Simulation summary

At the CHGNet 0.3.0 (machine-learned potential) level, antimony arsenide [R3m] shows a unit cell volume (hexagonal axes) of 172.8 Å³, a number of formula units Z of 3 and a volume per atom of 28.79 Å³. According to GGA-PBEsol, TaPdGe [P-6m2] has a unit cell volume (Z = 1) of 46.30 Å³. At the GGA-PBEsol level, La₂PdZnAs₂O₂ [P-4m2] shows a unit cell volume of 144.7 Å³ and a number of formula units Z of 1. According to r2SCAN+rVV10, Cs₅Ag₅ZnAs₄ [P2/m] has a unit cell volume (15 atoms) of 519.0 Å³. According to optB88-vdW, GaAlN₂ [P4/mmm] has a unit cell volume of 37.19 Å³ and a number of atoms in the cell of 4. According to r²SCAN, ZnHgO2 [C2/c] has a unit cell volume of 211.2 Å³ and a number of formula units Z of 4. According to r²SCAN, BaSrHf₂O₆ [P4/mmm] has a unit cell volume of 141.3 Å³, a number of formula units Z of 1 and a volume per atom of 14.13 Å³. At the GGA-PBEsol level, chalcopyrite zinc tin diphosphide [I-42d] shows a unit cell volume (16 atoms) of 356.2 Å³.